Simulation summary

Task: estimate the r2SCAN result for CeCo3Cu2 (space group P6/mmm).
Answer: magnetic moment per atom 0.54 μB per atom

Task: estimate the r2SCAN result for TiSiO4 (titanium orthosilicate) (space group Cmmm, #65).
Answer: magnetic moment per atom 0.00 μB per atom

Task: estimate the r2SCAN result for Cr2FeRhN (space group Pmm2).
Answer: magnetic moment per atom 0.00 μB per atom

Task: estimate the HSE06 result for Mn4CsSbS3 (space group Cmcm, #63).
Answer: magnetic moment per atom 0.00 μB per atom

Q: What does r2SCAN give for YCe5S6 (space group C2/m, #12)?
A: The magnetic moment per atom is 0.00 μB per atom.

Task: estimate the r²SCAN+rVV10 result for Mn2GeSe4 (space group I-4, #82).
Answer: magnetic moment per atom 0.00 μB per atom

Q: What does r2SCAN give for cubic dizirconium carbide?
A: The magnetic moment per atom is 0.00 μB per atom.

Q: What does r2SCAN give for VKSe2 (space group R-3m, #166)?
A: The magnetic moment per atom is 0.50 μB per atom.